Compound, Space group, Theory, Remark, Result
ScTaIr2, Cmmm, mBEEF, -, conventional cell volume (Z = 2) 127.1 Å³
RbAgAc2F8, Pmmm, r²SCAN, -, unit cell volume 219.0 Å³; number of formula units Z 1
LaZrAs, P4/nmm, GGA-PBEsol, -, cell volume V (Z = 2) 143.4 Å³
Ti3S3Se2Te, P3m1, GFN1-xTB (tight binding), doubtful: it relaxed to a cell whose proportions differ from the given one's by over 8%, unit cell volume (Z = 1) 161.1 Å³
Hf2N2O, C2/m, SevenNet-l3i5 (machine-learned potential), -, conventional cell volume (Z = 4) 271.9 Å³; volume per atom 13.59 Å³
AlGa4N3O3, Pmm2, MS0, -, unit-cell volume (Z = 1) 132.9 Å³; volume per atom 12.08 Å³
NbNi5, P-62m, HSE, -, cell volume 68.71 Å³; number of atoms in the cell 6; volume per atom 11.45 Å³
V7Ru, I4/mmm, GGA-PBEsol, -, unit cell volume 206.1 Å³; number of atoms in the cell 16
Hf2ZrSSe5, Cm, BEEF-vdW, -, unit-cell volume 488.9 Å³; number of atoms in the cell 18
ScFeRu, Imma, r²SCAN, -, unit cell volume 186.7 Å³; number of formula units Z 4
Cd8Zn4Se3S5Te4, P1, Stillinger-Weber (force field), -, volume of the unit cell 637.7 Å³; number of formula units Z 1; volume per atom 26.57 Å³
hexagonal gadolinium oxysulfide, P-3m1, GGA-PBEsol, -, conventional cell volume 83.25 Å³; number of atoms in the cell 5